{"compound": "rocksalt yttrium monoarsenide", "space_group": "Fm-3m", "system": "-4.5% isotropic strain within the (001) plane", "method": "DFT-PBEsol", "density ρ [g/cm3]": 6.213, "mean distance to the closest neighbouring atom [Å]": 2.745, "minimum distance from Y to its nearest neighbors [Å]": 2.745, "longest Y bond length in the first coordination shell [Å]": 2.905, "strain along the (001) plane normal [%]": 1.079, "observed": "unstrained YAs (cubic, Fm-3m): density 5.59 g/cm³"}